Calculated properties

r2SCAN predicts that La2ZnO2 (I4/mmm) has a total moment μ_tot of 0.00 μB per formula unit.
BEEF-vdW gives WMn2AlB4 (Pmmm) (remark: another spin order may be lower) a total moment μ_tot of 2.70 μB per formula unit.
r2SCAN predicts that LaMg₂NbN₄ (Pnma) has a total moment μ_tot of 0.00 μB per formula unit.
r2SCAN gives MnFeHfN₃ (P2₁/m) a total moment μ_tot of 0.00 μB per formula unit.